Calculated properties

Task: estimate the r2SCAN+U+rVV10 result for BeInVF6 in P1.
Answer: energy above hull 71 meV/atom and density 3.67 g/cm³

Task: estimate the r2SCAN result for BaSrBiSbO6 in P-1.
Answer: energy above hull 19 meV/atom, cohesive energy 4.79 eV/atom, density 7.09 g/cm³ and formation energy with spin-orbit coupling -2.168 eV/atom

Q: What does r2SCAN+rVV10 give for BaSn2GeBr8 in P2/m?
A: The energy above hull is 81 meV/atom, the cohesive energy is 3.20 eV/atom, the density is 4.31 g/cm³ and the formation energy with spin-orbit coupling is -1.108 eV/atom.

Q: What does r2SCAN+U give for Na2SrCoV2O8 in P21/c?
A: The energy above hull is 0.0 meV/atom and the density is 3.93 g/cm³.